Computed values

Formula, Symmetry, Theory, "Absorption cross section per particle volume (C_abs/V) for a small sphere immersed in water, 400 to 700 nm [μm²/μm³]", "Absorption cross section per particle volume (C_abs/V) for a small sphere immersed in water, 700 to 1350 nm [μm²/μm³]"
tetragonal Sr3Cu2O7, "I4/mmm, #139", r²SCAN, 51, 11
tetragonal Ba2NiIrSi2, "P-4m2, #115", r2SCAN+rVV10, 23, 9.1
hexagonal YPbH, "P-6m2, #187", r²SCAN, 13, 7.7